Calculated properties

Q: What does r2SCAN give for RbF3 in P212121?
A: The energy spacing of the two uppermost valence bands is 0.00 eV.

Q: What does HISS give for intermetallic ScZr₂Ga₆ in No. 191?
A: The mean density of states in a window of roughly ±0.2 eV centred on E_F is 0.271 states/eV per atom.

Task: estimate the r²SCAN+rVV10 result for SiBr2Cl2 in P21/c.
Answer: crystallographic density D_x 2.81 g/cm³, E_hull (compound itself excluded from the hull) 7 meV per atom and cohesive energy 3.27 eV per atom

Task: estimate the r²SCAN with HSE06 band edges result for a C dopant on a N site in GaZnON in No. 29 (host decomposition products as atomic reservoirs).
Answer: formation energy ΔE_f with the Fermi level at the center of the bandgap 3.01 eV